{"formula": "Sc2CO", "sg": "Pmmn", "xc": "DFT (r2SCAN)", "imaginary part of the interband dielectric function at 0.5 eV": 1.7, "imaginary part of the interband dielectric function at 0.75 eV": 6.7, "imaginary part of the interband dielectric function at 1 eV": 10, "imaginary part of the interband dielectric function at 1.25 eV": 9.1, "imaginary part of the interband dielectric function at 1.5 eV": 8.5, "imaginary part of the interband dielectric function at 2 eV": 8.2}